DFT results

With DFT (r2SCAN), we obtain for PtCo3 (Pmmn, #59) a Js of 1.46 T and a spin polarisation at the Fermi level of -51 %. When PtCo3 (hexagonal, P63/mmc) is measured, the saturation magnetisation is 1.382 T.
Calculations on Sn8Ga3In3 (Immm, #71) with DFT (r2SCAN) yield a reflectance at 450 nm of 83 %, a reflectance at 550 nm of 82 %, a reflectance at 633 nm of 83 % and a reflectance at 650 nm of 83 %.
With r²SCAN+rVV10, we obtain for C10H10Cl6CoN2 (P-1) a depth of the other spin channel's band edge below the valence band maximum of 0.91 eV and a conduction band edge splitting ΔEc between spin channels of 0.02 eV.
Calculations on hole carriers in Al4CoPr (Pmma, #51) with r²SCAN + spin-orbit coupling (remark: The undoped crystal's own electrons and holes change the coefficient by 10 μV/K or more up to 10²¹ per cm³ at 300 K, up to 10²¹ at 600 K and up to 10²¹ at 900 K, and the second set's often at heavier doping and lower temperature too. Those values, of which some even have their sign reversed, hang on the overlap, and on giving electrons and holes the same relaxation time. In the DFT code and without spin-orbit coupling, HSE06 gives these bands no gap) yield a Seebeck coefficient α for a doping density of 1e+18/cm³ at 900 K of -6 μV/K, a Seebeck coefficient α for a doping density of 1e+19/cm³ at 900 K of -6 μV/K, a Seebeck coefficient α for a doping density of 1e+20/cm³ at 900 K of -4 μV/K and a Seebeck coefficient α for a doping density of 1e+21/cm³ at 900 K of 17 μV/K.